According to r²SCAN+rVV10 with HSE06 band edges, F-43m BP (111)B covered by C2 Ni5Ge3 (001) (remark: this method failed a lab check: a barrier's change between two metals on one substrate) has a Schottky barrier height for electrons of 1.51 eV and a Schottky barrier height for holes of 0.439 eV. According to r2SCAN, Ti3CrNi12 (P4/mmm) has a ρλ figure of merit along the worst transport axis of 71.3 ×10⁻¹⁶ Ω m² and a current spin polarisation P of -24 %.